- Tl₃NbSe₄ (I4̄3m, #217): r2SCAN+rVV10 and r2SCAN (remark: signs depend on the cell's orientation) piezoelectric tensor component e14 -0.47 C m⁻²
- Sr₃LaMn₂W₂O₁₂ (P1, #1): r2SCAN+U and HSE06 (remark: signs depend on the cell's orientation) piezoelectric tensor component e11 -0.04 C m⁻², piezoelectric tensor component e12 0.08 C m⁻², piezoelectric tensor component e13 -0.01 C m⁻², piezoelectric tensor component e14 -0.10 C m⁻², piezoelectric tensor component e15 -0.07 C m⁻², piezoelectric tensor component e16 -0.21 C m⁻²
- Li₂CaHfF₈ (I4̄, #82): r²SCAN (remark: signs depend on the cell's orientation) piezoelectric tensor component e14 -0.10 C m⁻², piezoelectric tensor component e15 -0.07 C m⁻², piezoelectric tensor component e31 -0.04 C m⁻², piezoelectric tensor component e36 0.12 C m⁻²
- Ag₃BiS₃ (R3c, #161): r²SCAN (remark: signs depend on the cell's orientation) piezoelectric tensor component e15 -0.27 C m⁻², piezoelectric tensor component e22 -0.33 C m⁻², piezoelectric tensor component e31 -0.31 C m⁻², piezoelectric tensor component e33 -0.83 C m⁻²
- CuAu-ordered In₀.₅Ga₀.₅P: r²SCAN (remark: signs depend on the cell's orientation) piezoelectric tensor component e15 0.06 C m⁻², piezoelectric tensor component e31 0.09 C m⁻²
- BaCu₂SnS₄ (C2, #5): r²SCAN (remark: signs depend on the cell's orientation) piezoelectric tensor component e34 0.05 C m⁻², piezoelectric tensor component e36 0.12 C m⁻²
- ordered In₀.₂₅Ga₀.₇₅N (Cm, #8): r²SCAN (remark: signs depend on the cell's orientation) piezoelectric tensor component e11 0.28 C m⁻², piezoelectric tensor component e12 -0.27 C m⁻², piezoelectric tensor component e13 -0.16 C m⁻², piezoelectric tensor component e15 0.63 C m⁻², piezoelectric tensor component e24 -0.46 C m⁻², piezoelectric tensor component e26 -0.15 C m⁻²
- wurtz-stannite Ag₂MnSnS₄: r2SCAN and PBEsol+U (remark: signs depend on the cell's orientation) piezoelectric tensor component e15 0.14 C m⁻², piezoelectric tensor component e24 0.20 C m⁻², piezoelectric tensor component e31 0.19 C m⁻², piezoelectric tensor component e32 0.20 C m⁻², piezoelectric tensor component e33 -0.36 C m⁻²